At the r2SCAN level, Ca3 Ir1 O6 (Fm$\bar{3}$m) shows a refractive index at 193 nm of 3.242 and an extinction coefficient at 193 nm of 0.980.